{"formula": "MnPtH6", "sg": "R-3", "xc": "r²SCAN+rVV10", "magnetic moment [μB/formula unit]": 0.00}
{"formula": "Na2Cr2O7", "sg": "C2", "xc": "PBE", "total magnetic moment per formula unit [Bohr magnetons]": 0.00}
{"formula": "SrYSb", "sg": "P4/nmm", "xc": "r²SCAN+rVV10", "remark": "the magnetic order is undecided", "magnetic moment per formula unit [μB]": 1.17}
{"formula": "Sc2Co3Ru", "sg": "P63/mmc", "xc": "r2SCAN", "net moment [μB/formula unit]": 4.20}